First-principles data

DFT-r2SCAN run on Tl2Cr3O12 in Pbcn finished: electrons per atom (filled shells, O 2p) = 4.7, band centre from the valence band top (filled shells, O 2p) = -2.00 eV
DFT-r2SCAN run on PbBAsO5 in P31 finished: electrons per atom (filled shells, As 4s) = 0.6, band centre from the valence band top (filled shells, As 4s) = -9.00 eV, electrons per atom (filled shells, As 4p) = 1.2, band centre from the valence band top (filled shells, As 4p) = -5.09 eV, electrons per atom (filled shells, O 2p) = 4.9, band centre from the valence band top (filled shells, O 2p) = -3.02 eV